At the r²SCAN + SOC level, permingeatite (Cu₃SbSe₄) (remark: The undoped crystal's own electrons and holes change the coefficient by 10 μV/K or more up to 10²¹ per cm³ at 300 K, up to 10²¹ at 600 K and up to 10²¹ at 900 K, and the second set's often at heavier doping and lower temperature too. Those values hang on the overlap, and on giving electrons and holes the same relaxation time. r2SCAN can close a real gap. HSE06 gives these bands no gap) shows a 300 K thermoelectric power (TEP) without doping of 22 uV/K, a 600 K thermoelectric power (TEP) without doping of 36 uV/K and a 900 K thermoelectric power (TEP) without doping of 44 uV/K.
At the r²SCAN shifted to the HSE06 gap level, PbTiO3 (P2/c) shows a direct absorption edge (α = 1 μm⁻¹) of 4.11 eV, a calculated blueshift of the absorption onset from the bandgap of 0.21 eV, a direct absorption edge (α = 10 μm⁻¹) of 5.11 eV, a direct contribution to the absorption coefficient at 589 nm of 0.00 per μm and a η_max of an ideal 0.5 μm thick solar cell (direct transitions only) of 0.0 %.
According to r2SCAN, D019 Fe₃Ga (P6₃/mmc, #194) has a unit-cell edge length a of 5.162 angstrom and a unit cell dimension c of 4.226 angstrom.
At the r²SCAN+D3(BJ) level, rhombohedral Bi₂N (R3̄m, #166) shows an elastic stiffness coefficient c33 of 79.41 GPa, an elastic stiffness coefficient c44 of 9.78 GPa, a Hill-averaged Poisson ratio of 0.366, a longitudinal sound speed in the polycrystalline material of 2.865 km s⁻¹, a polycrystalline shear wave velocity of 1.316 km s⁻¹ and a Debye characteristic temperature from elastic data of 159.0 K.
According to r²SCAN+rVV10, triclinic VS₂I₂ (P1̄, #2) has an electron eff. mass (14° off the (100) normal) of 4.1 m₀, an effective electron mass along a direction 17° from [010] of 8.7 m₀ and an electron effective mass at 16° from [011] of 12 m₀.
At the r2SCAN level, triclinic LiBaF₄ (P1̄, #2) shows a volume magnetization μ0M of 0.13 T.
At the LDA level, monoclinic CdGe₂O₂Cl₂ (C2/m, #12) (remark: doubtful: it includes the strain energy of another functional's geometry) shows a formation energy from the elements of -1.31 eV per atom.
At the r²SCAN+rVV10 level, hexagonal Bi2Ge2Te5 (P-3m1) shows an average Bader volume of Bi of 27.0 Å³, an average Bader volume of Ge of 20.3 Å³ and an average Bader volume of Te of 36.9 Å³.
At the r²SCAN+rVV10 level, triclinic C₁₀H₉CdNO₈ (P1̄, #2) shows a V/N of 9.7 Å^3/atom.
According to r2SCAN, Ti4CN3 (Pm-3m) has a relative volume increase due to zero-point motion of 0.77 % of volume, a volume V at room temperature of 9.73 Å^3/atom, a density ρ at room temperature of 5.24 g/cc, a bulk modulus without zero-point or thermal effects of 288 GPa, a B(0 K) of 281 GPa and a B(300 K) of 277 GPa.
According to r2SCAN, rhombohedral RbReF₆ (R3̄m, #166) has a Re–F nearest-neighbor distance of 1.89 angstrom and a Rb–F nearest-neighbor distance of 2.95 angstrom.
According to r²SCAN+D3(BJ)-ATM, orthorhombic V₃Rh₅ (Amm2, #38) (remark: doubtful: a missing or small moment may come from starting with too little spin, or none) has a D(E) averaged from about 0.4 eV below to about 0.4 eV above EF of 0.961 states/eV per atom.
According to r2SCAN, monoclinic ThC (C2/m, #12) has a formation energy from the elements of -0.43 eV per atom. Measurements on ThC (cubic, Fm-3m) find a formation enthalpy of -126.4 kJ/mol, or -0.655 eV/atom (298 K).
According to r²SCAN + SOC, electrons in AgAlSiS4 (I-4) has a maximum power factor per unit relaxation time (PF/τ) at room temperature of 14 ×10¹⁰ W/(m K² s), a maximum power factor per unit relaxation time (PF/τ) at 600 K of 35 ×10¹⁰ W/(m K² s) and a maximum power factor per unit relaxation time (PF/τ) at 900 K of 54 ×10¹⁰ W/(m K² s).
According to r²SCAN+rVV10 with HSE06 band edges, I-42d ZnSnAs2(110) on R-3 Ba2BiSbO6(11-20) has a valence band offset Ev(ZnSnAs₂) − Ev(Ba₂BiSbO₆) of 1.34 eV.
At the r2SCAN level, tetragonal HfPtAu (P4/nmm, #129) shows an average Bader volume of Hf of 12.3 Å³, an average Bader volume of Pt of 20.5 Å³ and an average Bader volume of Au of 20.5 Å³.